Calculated properties

ZnNiO(AsO4) [Pnma] was studied in r²SCAN+U, where its modulus of the nickel nuclear quadrupole coupling e²Qq/h equals 10.1 MHz, its highest nuclear quadrupole resonance frequency of nickel equals 5.31 MHz, its zz component of the As electric-field-gradient tensor in its principal axis system equals -2.67 ×10²¹ V/m², its EFG asymmetry parameter η at the As site equals 0.13, its modulus of the arsenic nuclear quadrupole coupling e²Qq/h equals 20.1 MHz and its highest nuclear quadrupole resonance frequency of arsenic equals 10.1 MHz. CuNaSe3 [No. 15] was studied in DFT (r2SCAN), where its modulus of the copper nuclear quadrupole coupling e²Qq/h equals 23.8 MHz and its highest nuclear quadrupole resonance frequency of copper equals 12.1 MHz. Pd3NiTi2ZrAs4 [No. 6] was studied in DFT (r2SCAN), where its modulus of the nickel nuclear quadrupole coupling e²Qq/h equals 14.7 MHz and its highest nuclear quadrupole resonance frequency of nickel equals 7.39 MHz. Within DFT (r2SCAN), KLu(SO4)2 [R-3] is found to have a modulus of the lutetium nuclear quadrupole coupling e²Qq/h of 360 MHz, a highest nuclear quadrupole resonance frequency of lutetium of 77.2 MHz, a zz component of the S electric-field-gradient tensor in its principal axis system of -3.29 ×10²¹ V/m², an EFG asymmetry parameter η at the S site of 0.00, a modulus of the sulfur nuclear quadrupole coupling e²Qq/h of 5.53 MHz and a highest nuclear quadrupole resonance frequency of sulfur of 2.76 MHz. PtBaCl4 [No. 119] was studied in r²SCAN+rVV10, where its modulus of the chlorine nuclear quadrupole coupling e²Qq/h equals 38.6 MHz and its highest nuclear quadrupole resonance frequency of chlorine equals 19.8 MHz. Within DFT (r2SCAN), EuNa4Ge2S6 [No. 5] is found to have a modulus of the germanium nuclear quadrupole coupling e²Qq/h of 28.5 MHz and a highest nuclear quadrupole resonance frequency of germanium of 4.74 MHz. Within DFT (r2SCAN), GaNiBa [No. 14] is found to have a modulus of the nickel nuclear quadrupole coupling e²Qq/h of 15.5 MHz, a highest nuclear quadrupole resonance frequency of nickel of 8.04 MHz, a zz component of the Ga electric-field-gradient tensor in its principal axis system of -11.6 ×10²¹ V/m², an EFG asymmetry parameter η at the Ga site of 0.63, a modulus of the gallium nuclear quadrupole coupling e²Qq/h of 48.1 MHz and a highest nuclear quadrupole resonance frequency of gallium of 25.6 MHz.